Calculated properties

According to WC, Pd$_{2}$AsTe$_{3}$ (P-3m1) has an electronic density of states near the Fermi level (within about 0.4 eV) of 0.419 states/eV per atom.

At the r2SCAN level, RaAu$_{2}$O$_{4}$ (I4$_{1}$/a) shows an energy above the convex hull of 0.0 meV per atom, a cohesive energy (E$_{coh}$) of 3.97 eV per atom, a crystal density of 10.11 g cm⁻³ and an E$_{form}$ (SOC) of -1.191 eV per atom.